Calculations on Nb5Ru in Cmmm with r2SCAN meta-GGA yield a modulus of elasticity in shear of 74.1 GPa, a modulus of elasticity in tension of 198 GPa, a transverse contraction ratio of 0.34, a theoretical density of 9.15 g/cm3, an incompressibility K of 202 GPa and a Ranganathan–Ostoja-Starzewski anisotropy index of 0.43. Calculations on the (10-10) surface of MgScCu2 in P63/mmc (11.4 Å film) with DFT-LDA yield a theoretical E_gap of 0.00 eV. With r2SCAN meta-GGA, we obtain for Sc7BCl12 in R3 a formation enthalpy of -2.14 eV/atom. Calculations on rhombohedral C3H12AlN in No. 160 (at the lattice parameters of C3H12GaN) with RS-DDH yield a theoretical minimum direct band gap of 8.752 eV. With r2SCAN+U, we obtain for monoclinic Mo4O11 in No. 7 a spacing between the uppermost valence band and the next one of like spin of 0.00 eV. Calculations on tetragonal OsAgO4 in No. 82 with MACE-MPA-0 (machine-learned potential) (remark: doubtful: it relaxed to a cell whose proportions differ from the given one's by over 8%; without LO-TO splitting) yield a highest Γ-point phonon frequency of 851 1/cm. With r2SCAN meta-GGA, we obtain for monoclinic Mn2Pt4Zn3 in No. 12 (remark: metallic, and in good metals electrons carry most of the heat) a bulk modulus divided by modulus of rigidity of 2.99, a longitudinal wave speed c_L of 4.23 km/s, a transverse sound velocity of 2.04 km/s, a mean acoustic wave velocity of 2.29 km/s, a Θ_D of 280 K and a minimum lattice thermal conductivity of 0.78 W/m·K. Calculations on tetragonal BaRh2GaAs in No. 107 with HSE06 hybrid DFT yield a lowest Γ-point phonon frequency excluding acoustic modes (imaginary reported as negative) of 89.21 1/cm. Calculations on tetragonal ScNi12Sn3 in No. 123 with r2SCAN meta-GGA yield a net spin magnetic moment including spin–orbit interaction of 0.81 μB per formula unit. Calculations on monoclinic C12H4Br4O2 in No. 14 with r2SCAN+rVV10 yield an energy above the convex hull of 312 meV atom⁻¹, a cohesive energy of 5.16 eV/atom and a theoretical density of 2.65 g/cm3. Calculations on antisite silver on the cadmium sublattice (Ag_Cd) in tetragonal AgCuCdGeSe4 in No. 82 (in the growth environment that most promotes this defect) with r2SCAN+rVV10 with HSE06 band edges yield a formation energy E_f of the defect with charge 0 for a Fermi level at the top of the valence band of 0.70 eV and a formation energy E_f of the defect with charge -1 for a Fermi level at the top of the valence band of 0.75 eV. With HSE06 + spin-orbit coupling, we obtain for trigonal Bi2Te3 in No. 164 an intrinsic Seebeck coefficient along the a axis at room temperature of -119 μV K⁻¹, an intrinsic Seebeck coefficient along the a axis at 600 K of -80 μV K⁻¹, an intrinsic Seebeck coefficient along the a axis at 900 K of -63 μV K⁻¹, an intrinsic c-axis thermopower at room temperature of 399 μV K⁻¹, an intrinsic c-axis thermopower at 600 K of 298 μV K⁻¹ and an intrinsic c-axis thermopower at 900 K of 257 μV K⁻¹. With DFT (PBEsol), we obtain for orthorhombic RbInSe in No. 63 (remark: without LO-TO splitting) a highest Γ-point phonon frequency of 179 1/cm. Calculations on triclinic SrFeN2 in No. 2 with r2SCAN shifted to the HSE06 gap yield a theoretical optical absorption onset relative to E_g of 0.07 eV, a photon energy at which the direct absorption coefficient reaches 10 μm⁻¹ of 1.33 eV, a direct-transition absorption coefficient α(589 nm) of 43 per μm and an ideal solar conversion efficiency of a 0.5 micron thick PV cell without phonon-assisted absorption of 29.8 %. Calculations on Sb vacancy in GaAl4Sb5 in Imm2 (site 2b at 0 0.5 0.75) with r2SCAN+rVV10 with HSE06 band edges (remark: further charges may be stable) yield a (-/+) CTL above the VBM of 0.61 eV, a (-/+) CTL below the CBM of 0.99 eV, a (3-/-) CTL above the VBM of 0.96 eV and a (3-/-) CTL below the CBM of 0.64 eV. Calculations on PtCoAl in P63/mmc with DFT (PBEsol) yield a N(E) within ~0.2 eV of E_F of 0.823 states/eV per atom, a spin polarisation in the vicinity of the Fermi level of -31.85 %, a modulus of rigidity (Hill average) of 80.88 GPa, a VRH Young's modulus of 214.5 GPa, a largest atomic spin magnetic moment of 0.797 μ_B and a total energy with respect to the C2/m structure of 86.50 meV atom⁻¹.